LiPaZrSe₄ (Imma, no. 74) was studied in r2SCAN+rVV10, where its modulus of the zirconium nuclear quadrupole coupling e²Qq/h equals 13.1 MHz and its highest nuclear quadrupole resonance frequency of zirconium equals 3.93 MHz.
Within r2SCAN, CuScSnSe3 (Cmcm) is found to have a modulus of the scandium nuclear quadrupole coupling e²Qq/h of 4.47 MHz, a highest nuclear quadrupole resonance frequency of scandium of 0.859 MHz, an electric field gradient Vzz at Sn of -3.56 ×10²¹ V/m² and an asymmetry parameter of the electric field gradient at Sn of 0.35.